Calculated properties

compound & symmetry & case & theory & remark & result \\
\hline
BiTeSe & C2/m & n-type carriers & r²SCAN + SOC & The undoped crystal's own electrons and holes change the coefficient by 10 μV/K or more up to 10¹⁹ per cm³ at 300 K, up to 10²⁰ at 600 K and up to 10²⁰ at 900 K, and the second set's often at heavier doping and lower temperature too. Those values, of which some even have their sign reversed, hang on the gap, and on giving electrons and holes the same relaxation time. r2SCAN usually makes a gap too narrow. HSE06 gives these bands a gap of 0.04 eV & maximum PF/τ at 300 K with a Seebeck coefficient of at least 100 μV/K in magnitude 16 ×10¹⁰ W/(m K² s) \\
molybdenum sulfide MoS$_2$ & P-6m2 & p-type conduction & r²SCAN + SOC & - & (S²σ/τ)_max at T = 300 K 4.4 ×10¹⁰ W/(m K² s); (S²σ/τ)_max at T = 600 K 15 ×10¹⁰ W/(m K² s); (S²σ/τ)_max at T = 900 K 32 ×10¹⁰ W/(m K² s) \\
barium magnesium silicide BaMg$_4$Si$_3$ & P4/mmm & n-type carriers & r²SCAN + SOC & The undoped crystal's own electrons and holes change the coefficient by 10 μV/K or more up to 10²⁰ per cm³ at 300 K, up to 10²⁰ at 600 K and up to 10²⁰ at 900 K, and the second set's often at heavier doping and lower temperature too. Those values, of which some even have their sign reversed, hang on the overlap, and on giving electrons and holes the same relaxation time. r2SCAN can close a real gap. HSE06 gives these bands no gap & (S²σ/τ)_max at T = 600 K 10 ×10¹⁰ W/(m K² s); (S²σ/τ)_max at T = 900 K 19 ×10¹⁰ W/(m K² s) \\
Ga$_2$MgGeN$_4$ & I-42m & p-type conduction & HSE06 + SOC & - & (S²σ/τ)_max at T = 300 K 24 ×10¹⁰ W/(m K² s); (S²σ/τ)_max at T = 600 K 65 ×10¹⁰ W/(m K² s); (S²σ/τ)_max at T = 900 K 97 ×10¹⁰ W/(m K² s) \\
spinel Sc$_2$ZnO$_4$ & - & p-type conduction & HSE06 + SOC & - & (S²σ/τ)_max at T = 300 K 23 ×10¹⁰ W/(m K² s); (S²σ/τ)_max at T = 600 K 52 ×10¹⁰ W/(m K² s); (S²σ/τ)_max at T = 900 K 69 ×10¹⁰ W/(m K² s) \\
As$_2$Te$_3$O$_{11}$ & P-1 & p-type conduction & r²SCAN + SOC & - & (S²σ/τ)_max at T = 300 K 8.5 ×10¹⁰ W/(m K² s); (S²σ/τ)_max at T = 600 K 16 ×10¹⁰ W/(m K² s); (S²σ/τ)_max at T = 900 K 19 ×10¹⁰ W/(m K² s) \\
aluminum sulfide Al$_7$S$_{10}$ & R32 & p-type conduction & r²SCAN + SOC & - & (S²σ/τ)_max at T = 300 K 7.4 ×10¹⁰ W/(m K² s); (S²σ/τ)_max at T = 600 K 10 ×10¹⁰ W/(m K² s); (S²σ/τ)_max at T = 900 K 13 ×10¹⁰ W/(m K² s) \\
Ag2Se & P212121 & electrons & r²SCAN + SOC & The undoped crystal's own electrons and holes change the coefficient by 10 μV/K or more up to 10¹⁹ per cm³ at 300 K, up to 10¹⁹ at 600 K and up to 10²⁰ at 900 K, and the second set's often at heavier doping and lower temperature too. Those values hang on the overlap, and on giving electrons and holes the same relaxation time. r2SCAN can close a real gap. HSE06 gives these bands no gap & (S²σ/τ)_max at T = 300 K 1.3 ×10¹⁰ W/(m K² s); (S²σ/τ)_max at T = 600 K 3.2 ×10¹⁰ W/(m K² s); (S²σ/τ)_max at T = 900 K 5.6 ×10¹⁰ W/(m K² s) \\
potassium erbium sulfide KErS$_2$ & R-3m & n-type carriers & DFT-HSE06 & - & (S²σ/τ)_max at T = 300 K 12 ×10¹⁰ W/(m K² s); (S²σ/τ)_max at T = 600 K 34 ×10¹⁰ W/(m K² s); (S²σ/τ)_max at T = 900 K 62 ×10¹⁰ W/(m K² s) \\
mercury zinc selenide HgZnSe$_2$ & Cm & p-type conduction & HSE06 + SOC & - & maximum PF/τ at 300 K with a Seebeck coefficient of at least 100 μV/K in magnitude 5.0 ×10¹⁰ W/(m K² s); maximum PF/τ at 600 K with a Seebeck coefficient of at least 100 μV/K in magnitude 22 ×10¹⁰ W/(m K² s) \\
rubidium gold fluoride RbAuF$_4$ & I4/mcm & p-type conduction & HSE06 + SOC & The holes are so heavy that they may hop rather than move in bands, which the calculation assumes & (S²σ/τ)_max at T = 300 K 11 ×10¹⁰ W/(m K² s); (S²σ/τ)_max at T = 600 K 8.3 ×10¹⁰ W/(m K² s); (S²σ/τ)_max at T = 900 K 6.1 ×10¹⁰ W/(m K² s) \\
SrRh$_2$Se$_4$O$_{12}$ & P2/m & p-type conduction & r²SCAN + SOC & - & (S²σ/τ)_max at T = 300 K 10 ×10¹⁰ W/(m K² s); (S²σ/τ)_max at T = 600 K 15 ×10¹⁰ W/(m K² s); (S²σ/τ)_max at T = 900 K 18 ×10¹⁰ W/(m K² s) \\
potassium sodium tungsten oxide KNa$_3$WO$_5$ & C2/m & p-type conduction & r²SCAN + SOC & The holes are so heavy that they may hop rather than move in bands, which the calculation assumes & (S²σ/τ)_max at T = 300 K 9.1 ×10¹⁰ W/(m K² s); (S²σ/τ)_max at T = 600 K 9.4 ×10¹⁰ W/(m K² s); (S²σ/τ)_max at T = 900 K 9.4 ×10¹⁰ W/(m K² s) \\
strontium iridium germanide SrIr$_2$Ge$_2$ & I4/mmm & n-type carriers & r²SCAN + SOC & The undoped crystal's own electrons and holes change the coefficient by 10 μV/K or more up to 10²¹ per cm³ at 300 K, up to 10²¹ at 600 K and up to 10²¹ at 900 K, and the second set's often at heavier doping and lower temperature too. Those values hang on the overlap, and on giving electrons and holes the same relaxation time. HSE06 gives these bands no gap & (S²σ/τ)_max at T = 300 K 0.0074 ×10¹⁰ W/(m K² s); (S²σ/τ)_max at T = 600 K 0.059 ×10¹⁰ W/(m K² s); (S²σ/τ)_max at T = 900 K 0.19 ×10¹⁰ W/(m K² s) \\
MgCaGeO$_4$ olivine & - & p-type conduction & r²SCAN + SOC & - & (S²σ/τ)_max at T = 600 K 17 ×10¹⁰ W/(m K² s) \\
SrCuSbTe3 & P21/m & holes & r²SCAN + SOC & The undoped crystal's own electrons and holes change the coefficient by 10 μV/K or more up to 10¹⁹ per cm³ at 600 K and up to 10²⁰ at 900 K, and the second set's often at heavier doping and lower temperature too. Those values, of which some even have their sign reversed, hang on the gap, and on giving electrons and holes the same relaxation time. r2SCAN usually makes a gap too narrow. HSE06 gives these bands a gap of 0.89 eV & (S²σ/τ)_max at T = 300 K 13 ×10¹⁰ W/(m K² s); (S²σ/τ)_max at T = 600 K 17 ×10¹⁰ W/(m K² s); (S²σ/τ)_max at T = 900 K 18 ×10¹⁰ W/(m K² s) \\
AlSb & F-43m & holes & HSE06 + SOC & - & maximum PF/τ at 600 K with a Seebeck coefficient of at least 100 μV/K in magnitude 17 ×10¹⁰ W/(m K² s); maximum PF/τ at 900 K with a Seebeck coefficient of at least 100 μV/K in magnitude 37 ×10¹⁰ W/(m K² s) \\
zirconium tungsten oxide ZrW$_2$O$_8$ & P2$_1$3 & n-type carriers & r²SCAN + SOC & - & (S²σ/τ)_max at T = 300 K 12 ×10¹⁰ W/(m K² s); (S²σ/τ)_max at T = 600 K 12 ×10¹⁰ W/(m K² s); (S²σ/τ)_max at T = 900 K 12 ×10¹⁰ W/(m K² s) \\
copper zinc tin sulfide Cu$_2$ZnSnS$_4$ & P-42c & n-type carriers & r²SCAN + SOC & The undoped crystal's own electrons and holes change the coefficient by 10 μV/K or more up to 10¹⁸ per cm³ at 600 K and up to 10¹⁹ at 900 K, and the second set's often at heavier doping and lower temperature too. Those values hang on the gap, and on giving electrons and holes the same relaxation time. r2SCAN usually makes a gap too narrow. HSE06 gives these bands a gap of 1.28 eV & (S²σ/τ)_max at T = 300 K 3.7 ×10¹⁰ W/(m K² s); (S²σ/τ)_max at T = 600 K 12 ×10¹⁰ W/(m K² s); (S²σ/τ)_max at T = 900 K 23 ×10¹⁰ W/(m K² s) \\
strontium calcium sulfide SrCa$_3$S$_4$ & Cmmm & n-type carriers & HSE06 + SOC & - & (S²σ/τ)_max at T = 300 K 10 ×10¹⁰ W/(m K² s); (S²σ/τ)_max at T = 600 K 29 ×10¹⁰ W/(m K² s); (S²σ/τ)_max at T = 900 K 53 ×10¹⁰ W/(m K² s) \\
calcium tin sulfide CaSn$_2$S$_3$ & I4/mmm & p-type conduction & r²SCAN + SOC & The undoped crystal's own electrons and holes change the coefficient by 10 μV/K or more up to 10¹⁹ per cm³ at 600 K and up to 10¹⁹ at 900 K, and the second set's often at heavier doping and lower temperature too. Those values hang on the gap, and on giving electrons and holes the same relaxation time. r2SCAN usually makes a gap too narrow. HSE06 gives these bands a gap of 0.47 eV & (S²σ/τ)_max at T = 300 K 8.9 ×10¹⁰ W/(m K² s); (S²σ/τ)_max at T = 600 K 22 ×10¹⁰ W/(m K² s); (S²σ/τ)_max at T = 900 K 42 ×10¹⁰ W/(m K² s) \\
TaCu$_3$Te$_3$Se & R3m & n-type carriers & HSE06 + SOC & - & (S²σ/τ)_max at T = 300 K 14 ×10¹⁰ W/(m K² s); (S²σ/τ)_max at T = 600 K 28 ×10¹⁰ W/(m K² s); (S²σ/τ)_max at T = 900 K 36 ×10¹⁰ W/(m K² s) \\
intermetallic BaPt & P6$_3$/mmc & p-type conduction & r²SCAN + SOC & The undoped crystal's own electrons and holes change the coefficient by 10 μV/K or more up to 10²¹ per cm³ at 300 K, up to 10²¹ at 600 K and up to 10²¹ at 900 K, and the second set's often at heavier doping and lower temperature too. Those values, of which some even have their sign reversed, hang on the overlap, and on giving electrons and holes the same relaxation time. HSE06 gives these bands no gap & (S²σ/τ)_max at T = 300 K 2.5 ×10¹⁰ W/(m K² s); (S²σ/τ)_max at T = 600 K 7.8 ×10¹⁰ W/(m K² s); (S²σ/τ)_max at T = 900 K 8.9 ×10¹⁰ W/(m K² s) \\
BaAs$_2$F$_8$ & C2/m & p-type conduction & r²SCAN + SOC & - & (S²σ/τ)_max at T = 300 K 11 ×10¹⁰ W/(m K² s); (S²σ/τ)_max at T = 600 K 16 ×10¹⁰ W/(m K² s); (S²σ/τ)_max at T = 900 K 18 ×10¹⁰ W/(m K² s) \\
monoclinic TaBiBa$_2$O$_6$ & - & p-type conduction & HSE06 + SOC & - & (S²σ/τ)_max at T = 300 K 9.9 ×10¹⁰ W/(m K² s); (S²σ/τ)_max at T = 600 K 29 ×10¹⁰ W/(m K² s); (S²σ/τ)_max at T = 900 K 53 ×10¹⁰ W/(m K² s) \\
barium ruthenium germanide BaRu$_2$Ge$_2$ & Fddd & p-type conduction & HSE06 + SOC & - & (S²σ/τ)_max at T = 300 K 16 ×10¹⁰ W/(m K² s); (S²σ/τ)_max at T = 600 K 27 ×10¹⁰ W/(m K² s); (S²σ/τ)_max at T = 900 K 30 ×10¹⁰ W/(m K² s) \\
silver palladium oxide AgPdO$_2$ & P2/m & n-type carriers & HSE06 + SOC & - & (S²σ/τ)_max at T = 300 K 12 ×10¹⁰ W/(m K² s); (S²σ/τ)_max at T = 600 K 28 ×10¹⁰ W/(m K² s); (S²σ/τ)_max at T = 900 K 48 ×10¹⁰ W/(m K² s) \\
MgBe2Se3 & Cc & holes & r²SCAN + SOC & - & (S²σ/τ)_max at T = 300 K 8.2 ×10¹⁰ W/(m K² s); (S²σ/τ)_max at T = 600 K 25 ×10¹⁰ W/(m K² s); (S²σ/τ)_max at T = 900 K 41 ×10¹⁰ W/(m K² s) \\
PrAsO4 & I41/a & holes & DFT-HSE06 & - & (S²σ/τ)_max at T = 300 K 19 ×10¹⁰ W/(m K² s); (S²σ/τ)_max at T = 600 K 29 ×10¹⁰ W/(m K² s); (S²σ/τ)_max at T = 900 K 32 ×10¹⁰ W/(m K² s) \\
barium magnesium iron hydride BaMg$_2$FeH$_8$ & P-3m1 & n-type carriers & r²SCAN + SOC & - & (S²σ/τ)_max at T = 300 K 12 ×10¹⁰ W/(m K² s); (S²σ/τ)_max at T = 600 K 32 ×10¹⁰ W/(m K² s); (S²σ/τ)_max at T = 900 K 54 ×10¹⁰ W/(m K² s) \\
NaLiSi$_2$O$_5$·2H$_2$O & C2/c & n-type carriers & r²SCAN + SOC & - & (S²σ/τ)_max at T = 300 K 3.0 ×10¹⁰ W/(m K² s); (S²σ/τ)_max at T = 600 K 8.4 ×10¹⁰ W/(m K² s); (S²σ/τ)_max at T = 900 K 15 ×10¹⁰ W/(m K² s) \\
yttrium aluminum tungsten oxide YAlWO$_6$ & P-31c & n-type carriers & r²SCAN + SOC & - & (S²σ/τ)_max at T = 300 K 6.2 ×10¹⁰ W/(m K² s); (S²σ/τ)_max at T = 600 K 14 ×10¹⁰ W/(m K² s); (S²σ/τ)_max at T = 900 K 17 ×10¹⁰ W/(m K² s) \\